DFT results

Ba2Zn6In (P-3m1)
functional: DFT-r2SCAN
formation energy: -0.21 eV/atom

Y6GaS5 (C2/m)
functional: DFT-r2SCAN
plasma frequency: 4.28 eV
rms Fermi velocity: 6.95 ×10⁵ m/s
resistivity times mean free path: 19.1 ×10⁻¹⁶ Ω m²
lowest plasma frequency: 4.16 eV
highest plasma frequency: 4.45 eV
resistivity times mean free path along best axis: 18.3 ×10⁻¹⁶ Ω m²

Ba6AuP3 (P21/m)
functional: r²SCAN+rVV10
electrons per atom (filled shells, Ba 5p): 6.0
band centre from the valence band top (filled shells, Ba 5p): -14.17 eV
electrons per atom (filled shells, Au 5d): 9.9
band centre from the valence band top (filled shells, Au 5d): -4.50 eV
electrons per atom (filled shells, P 3p): 4.9
band centre from the valence band top (filled shells, P 3p): -1.92 eV

HfZr3O8 (P1), Cl-for-O substitution, 1a (0.34, 0.36, 0.4)
functional: DFT-HSE06
transition level above valence band (+1/0): 5.00 eV
transition level below conduction band (+1/0): 0.56 eV

Ba2LaTaO6 (C2/m), Mg-for-La substitution, under the most favorable growth conditions for the defect
functional: r²SCAN with HSE06 band edges
formation energy with Fermi level in mid gap: 0.37 eV

Ti2SnC MAX phase
functional: HSEsol
elastic constant C33: 303 GPa
elastic constant C44: 111 GPa
elastic constant C66: 104 GPa

Mg3MoN3 (Cmcm), at 300 K
functional: DFT-r2SCAN
frequency below which heat is carried (50%): 72 cm-1
frequency below which heat is carried (90%): 207 cm-1

FePd5S (P4/mmm)
functional: r²SCAN + spin-orbit coupling
orbital moments (spins along c, Fe): 0.060 μB

LaAu5Ga2Sn (P4/mmm)
functional: DFT-r2SCAN
remark: metallic, and in good metals electrons carry most of the heat
bulk over shear modulus: 4.82
longitudinal sound speed: 3.16 km/s
transverse sound speed: 1.27 km/s
mean sound speed: 1.44 km/s
Debye temperature: 158 K
minimum lattice thermal conductivity: 0.43 W/(m K)

Ca4Ir0.25Pt0.75O6 (R-3c), random alloy
functional: DFT-r2SCAN
volume: 12.8 Å³/atom

In5Sn3 (P4/mmm)
functional: DFT-r2SCAN
volume: 26.8 Å³/atom

La2Mg7 (R-3m)
functional: DFT-r2SCAN
resistivity times mean free path along worst axis: 24.1 ×10⁻¹⁶ Ω m²

Cu2C2N2TeSe (P3m1)
functional: HLE16
mean electron effective mass: 1.58 m_e

TaNb6WC4 (P3m1), +0.5% isotropic strain within the (0001) plane
functional: DFT-HSE06
computed band gap: 0.00 eV

Ba3ScInN4 (Pnna)
functional: DFT-r2SCAN
density: 5.70 g/cm³
energy above competing phases: 132 meV/atom
cohesive energy: 4.39 eV/atom

Al2Ge2O7 (C2/c), at T = 600 K
functional: DFT-r2SCAN
lattice thermal conductivity (a): 5.7 W/(m K)
lattice thermal conductivity (b): 5.8 W/(m K)
lattice thermal conductivity (c): 5.6 W/(m K)

Na4SiO4 (P-1), at T = 600 K
functional: DFT-r2SCAN
lattice thermal conductivity (a): 1.8 W/(m K)
lattice thermal conductivity (b): 1.7 W/(m K)
lattice thermal conductivity (c): 1.8 W/(m K)

Sr2Pb6La4V5S22 (P-1)
functional: r²SCAN+rVV10
net magnetic moment: 0.00 μB/atom

Sr3Ga3Ge2SbO14 (P321)
functional: DFT-r2SCAN
remark: without LO-TO splitting
highest zone-center phonon frequency: 834 cm-1

Rb2CuTaSe4 (Fddd), Cu-on-Ta antisite, under the most favorable growth conditions for the defect
functional: r²SCAN+rVV10 with HSE06 band edges
formation energy with Fermi level at valence band top (charge +2): 2.02 eV
formation energy with Fermi level at valence band top (charge 0): 1.85 eV
formation energy with Fermi level at valence band top (charge -1): 2.91 eV
formation energy with Fermi level at valence band top (charge -2): 5.03 eV
formation energy with Fermi level at valence band top (charge -3): 8.02 eV

Ca5Ag (C2/m)
functional: DFT-r2SCAN
mean Bader basin volume (Ca): 27.1 Å³
mean Bader basin volume (Ag): 59.9 Å³

Ti6RuTe2 (P-62m)
functional: DFT-r2SCAN
net magnetic moment: 0.00 μB/atom

Ga2AlPBi2 (Imm2)
functional: PBEsol+D3(BJ)
density of states within about 0.2 eV of the Fermi level: 0.061 states/eV per atom

BaLa2Cu (P4mm)
functional: PET-MAD-S 1.6 (machine-learned potential)
elastic constant C44: 11.75 GPa
Poisson's ratio (Hill average): 0.305
longitudinal speed of sound in a polycrystal: 2.588 km/s
transverse speed of sound in a polycrystal: 1.371 km/s
elastic Debye temperature: 141.1 K

YCoSi2 (Cmcm)
functional: DFT-r2SCAN
rms displacement along one axis at 0 K (Y): 0.038 Å
rms displacement along one axis at 0 K (Co): 0.041 Å
rms displacement along one axis at 0 K (Si): 0.050 Å

SbTe5 (P2/m)
functional: r²SCAN+rVV10
reflectance (450 nm): 80 %
reflectance (550 nm): 81 %
reflectance (633 nm): 81 %
reflectance (650 nm): 81 %

LuCo2Ge2 (I4/mmm), uniaxially strained by -1.5% along [001]
functional: MACE-MPA-0 (machine-learned potential)
lowest optical phonon at the zone centre (negative if imaginary): 74.96 cm⁻¹

NbS3-I (P-1)
functional: vdW-DF3-opt2
volume: 18.9 Å³/atom

KLiPO3F·H2O (P21/c)
functional: DFT-r2SCAN
mean on site force constant (K): 41 N/m
mean on site force constant (Li): 83 N/m
mean on site force constant (H): 262 N/m
mean on site force constant (P): 1064 N/m
mean on site force constant (O): 402 N/m
mean on site force constant (F): 195 N/m

Ti5Mn4Ru (P4/mmm)
functional: DFT-r2SCAN
magnetisation: 0.29 T
spin polarisation at Fermi level: -70 %

a-Be0.9Ti0.1O1.1/4H-SiC stack
functional: r²SCAN with hybrid band edges
remark: a learned potential made the glass; this method failed a lab check: barrier for electrons
electron barrier: 1.042 eV

BaY4Si5O17 (P21/m)
functional: DFT-r2SCAN
bulk over shear modulus: 2.21
longitudinal sound speed: 6.75 km/s
transverse sound speed: 3.59 km/s
mean sound speed: 4.01 km/s
Debye temperature: 502 K
minimum lattice thermal conductivity: 1.4 W/(m K)